Formula  Symmetry  Method  Interband contribution to ε2 at 0.5 eV  Interband contribution to ε2 at 0.75 eV  Interband contribution to ε2 at 1 eV  Interband contribution to ε2 at 1.25 eV  Interband contribution to ε2 at 1.5 eV  Interband contribution to ε2 at 2 eV
NaAgF₅  C2/c  r²SCAN  0.00  0.00  0.10  0.29  0.25  0.31